compound & symmetry & functional & result \\
\hline
LaNi2Zn & Pmmn & r2SCAN & mean Bader charge (La) 1.37 e; mean Bader charge (Ni) -0.61 e; mean Bader charge (Zn) -0.15 e \\
Cs2RbGaOS2 & P21/c & r2SCAN & volume 31.0 Å³/atom \\
YTeO4F & C2/m & r2SCAN & nearest neighbours (Te–O) 1.80 Å; nearest neighbours (Y–F) 2.18 Å \\
zinc beryllium telluride ZnBe3Te4 & P-43m & r2SCAN & strongest infrared line 420 cm-1; strongest infrared line's intensity 2285 km/mol; total infrared intensity 2719 km/mol; highest polar longitudinal frequency 498 cm-1 \\